Calculated properties

Be7HgPo8 (space group C2); r2SCAN; net moment 0.00 μB per formula unit